First-principles data

When holes in Ti2TeSe6 [C2/m] is calculated with HSE06 + spin-orbit coupling, the Seebeck coefficient at room temperature and a carrier concentration of 1e+18 cm⁻³ is 429 μV K⁻¹, the Seebeck coefficient at room temperature and a carrier concentration of 1e+19 cm⁻³ is 237 μV K⁻¹, the Seebeck coefficient at room temperature and a carrier concentration of 1e+20 cm⁻³ is 84 μV K⁻¹ and the Seebeck coefficient at room temperature and a carrier concentration of 1e+21 cm⁻³ is 31 μV K⁻¹.
When hole-type charge carriers in scandium orthoaluminate (ScAlO₃) [R-3] is calculated with r2SCAN + spin-orbit coupling, the Seebeck coefficient at room temperature and a carrier concentration of 1e+18 cm⁻³ is 809 μV K⁻¹, the Seebeck coefficient at room temperature and a carrier concentration of 1e+19 cm⁻³ is 610 μV K⁻¹, the Seebeck coefficient at room temperature and a carrier concentration of 1e+20 cm⁻³ is 413 μV K⁻¹ and the Seebeck coefficient at room temperature and a carrier concentration of 1e+21 cm⁻³ is 219 μV K⁻¹.
When electrons in Cs2MgH4 [I4/mmm] is calculated with HSE06 + spin-orbit coupling, the Seebeck coefficient at room temperature and a carrier concentration of 1e+18 cm⁻³ is -506 μV K⁻¹, the Seebeck coefficient at room temperature and a carrier concentration of 1e+19 cm⁻³ is -310 μV K⁻¹, the Seebeck coefficient at room temperature and a carrier concentration of 1e+20 cm⁻³ is -134 μV K⁻¹ and the Seebeck coefficient at room temperature and a carrier concentration of 1e+21 cm⁻³ is -51 μV K⁻¹.
When hole-type charge carriers in Ba₃TeS₂ [P-3m1] is calculated with r2SCAN + spin-orbit coupling, the Seebeck coefficient at room temperature and a carrier concentration of 1e+18 cm⁻³ is 481 μV K⁻¹, the Seebeck coefficient at room temperature and a carrier concentration of 1e+19 cm⁻³ is 288 μV K⁻¹, the Seebeck coefficient at room temperature and a carrier concentration of 1e+20 cm⁻³ is 121 μV K⁻¹ and the Seebeck coefficient at room temperature and a carrier concentration of 1e+21 cm⁻³ is 30 μV K⁻¹.
We ran r2SCAN + spin-orbit coupling on holes in BaLa2ZnO5 [I4/mcm] and found that its Seebeck coefficient at room temperature and a carrier concentration of 1e+18 cm⁻³ is 556 μV K⁻¹, its Seebeck coefficient at room temperature and a carrier concentration of 1e+19 cm⁻³ is 362 μV K⁻¹, its Seebeck coefficient at room temperature and a carrier concentration of 1e+20 cm⁻³ is 192 μV K⁻¹ and its Seebeck coefficient at room temperature and a carrier concentration of 1e+21 cm⁻³ is 73 μV K⁻¹.
We ran HSE06 + spin-orbit coupling on hole-type charge carriers in calcium titanium sulfide (CaTiS₃) [Pnma] and found that its Seebeck coefficient at room temperature and a carrier concentration of 1e+18 cm⁻³ is 377 μV K⁻¹, its Seebeck coefficient at room temperature and a carrier concentration of 1e+19 cm⁻³ is 199 μV K⁻¹, its Seebeck coefficient at room temperature and a carrier concentration of 1e+20 cm⁻³ is 87 μV K⁻¹ and its Seebeck coefficient at room temperature and a carrier concentration of 1e+21 cm⁻³ is 42 μV K⁻¹.
When holes in KH3PO3F [P21/c] is calculated with HSE06 + spin-orbit coupling (remark: The holes are so heavy that they may hop rather than move in bands, which the calculation assumes), the Seebeck coefficient at room temperature and a carrier concentration of 1e+18 cm⁻³ is 747 μV K⁻¹, the Seebeck coefficient at room temperature and a carrier concentration of 1e+19 cm⁻³ is 548 μV K⁻¹, the Seebeck coefficient at room temperature and a carrier concentration of 1e+20 cm⁻³ is 350 μV K⁻¹ and the Seebeck coefficient at room temperature and a carrier concentration of 1e+21 cm⁻³ is 148 μV K⁻¹.
We ran HSE06 + spin-orbit coupling on holes in Sn6SiO8 [P63mc] and found that its Seebeck coefficient at room temperature and a carrier concentration of 1e+18 cm⁻³ is 728 μV K⁻¹, its Seebeck coefficient at room temperature and a carrier concentration of 1e+19 cm⁻³ is 530 μV K⁻¹, its Seebeck coefficient at room temperature and a carrier concentration of 1e+20 cm⁻³ is 331 μV K⁻¹ and its Seebeck coefficient at room temperature and a carrier concentration of 1e+21 cm⁻³ is 126 μV K⁻¹.
We ran HSE06 + spin-orbit coupling on conduction electrons in β-disodium disulfide and found that its Seebeck coefficient at room temperature and a carrier concentration of 1e+18 cm⁻³ is -418 μV K⁻¹, its Seebeck coefficient at room temperature and a carrier concentration of 1e+19 cm⁻³ is -226 μV K⁻¹ and its Seebeck coefficient at room temperature and a carrier concentration of 1e+20 cm⁻³ is -76 μV K⁻¹.
When hole-type charge carriers in CuTlPS₃ [P2₁/c] is calculated with r2SCAN + spin-orbit coupling (remark: The holes are so heavy that they may hop rather than move in bands, which the calculation assumes), the Seebeck coefficient at room temperature and a carrier concentration of 1e+18 cm⁻³ is 723 μV K⁻¹, the Seebeck coefficient at room temperature and a carrier concentration of 1e+19 cm⁻³ is 525 μV K⁻¹, the Seebeck coefficient at room temperature and a carrier concentration of 1e+20 cm⁻³ is 327 μV K⁻¹ and the Seebeck coefficient at room temperature and a carrier concentration of 1e+21 cm⁻³ is 129 μV K⁻¹.
We ran r2SCAN + spin-orbit coupling on conduction electrons in wolframite indium orthoniobate and found that its Seebeck coefficient at room temperature and a carrier concentration of 1e+18 cm⁻³ is -666 μV K⁻¹, its Seebeck coefficient at room temperature and a carrier concentration of 1e+19 cm⁻³ is -468 μV K⁻¹, its Seebeck coefficient at room temperature and a carrier concentration of 1e+20 cm⁻³ is -278 μV K⁻¹ and its Seebeck coefficient at room temperature and a carrier concentration of 1e+21 cm⁻³ is -113 μV K⁻¹.
We ran HSE06 + spin-orbit coupling on holes in BaMg4Ge3 [P4/mmm] and found that its Seebeck coefficient at room temperature and a carrier concentration of 1e+18 cm⁻³ is 37 μV K⁻¹, its Seebeck coefficient at room temperature and a carrier concentration of 1e+19 cm⁻³ is 39 μV K⁻¹, its Seebeck coefficient at room temperature and a carrier concentration of 1e+20 cm⁻³ is 51 μV K⁻¹ and its Seebeck coefficient at room temperature and a carrier concentration of 1e+21 cm⁻³ is 48 μV K⁻¹.